Simulation summary

Crystal; Symmetry; Method; Result
Ag₃PdHf₂; P4mm, no. 99; r2SCAN; "volume of the unit cell 107.8 Å³; number of formula units Z 1; volume per atom 17.96 Å³"
Au₂Lu; I4/mmm, no. 139; r2SCAN; "volume of the unit cell 118.7 Å³; number of atoms in the cell 6"
In3AlNP3; Cm; PBEsol; "volume of the unit cell (Z = 2) 335.3 Å³; volume per atom 20.96 Å³"
ZrHfCaSrO₆; I4̄, no. 82; MACE-MPA-0 (machine-learned potential); "volume of the unit cell 275.5 Å³; number of formula units Z 2; volume per atom 13.78 Å³"
Pd3Co3Ni; I4mm; PBEsol; volume of the unit cell (14 atoms) 172.5 Å³
CuCsTe; P6̄m2, no. 187; PBEsol; "volume of the unit cell (Z = 1) 96.77 Å³; volume per atom 32.26 Å³"
AuBa₂Sb; R3̄m, no. 166; PBEsol; volume of the unit cell (hexagonal axes, 12 atoms) 399.4 Å³
Al₂AsP; P4̄m2, no. 115; MS2; "volume of the unit cell 86.81 Å³; number of formula units Z 1"
SnPbSTe; Pmm2, no. 25; MACE-MPA-0 (machine-learned potential); volume of the unit cell (Z = 1) 127.1 Å³
K₂P₃; Fmmm, no. 69; r2SCAN; "volume of the unit cell (40 atoms) 1151 Å³; volume per atom 28.77 Å³"
Zn₂CuZr; Cmcm, no. 63; r2SCAN; "volume of the unit cell 246.2 Å³; number of formula units Z 4"
In₂PN; P4̄m2, no. 115; PET-OMAD-S (machine-learned potential); "volume of the unit cell (Z = 1) 80.12 Å³; volume per atom 20.03 Å³"
Fe3Ge; Fm-3m; BEEF-vdW; "volume of the unit cell 189.9 Å³; number of formula units Z 4"
PbCuY; P6₃/mmc, no. 194; r2SCAN; "volume of the unit cell 135.7 Å³; number of atoms in the cell 6"
NbTe₂; Pa3̄, no. 205; AM05; volume of the unit cell (12 atoms) 312.8 Å³
BiGaPb₆; R3̄m, no. 166; PET-OMat-S (machine-learned potential); "volume of the unit cell (hexagonal axes) 745.7 Å³; number of atoms in the cell 24; volume per atom 31.07 Å³"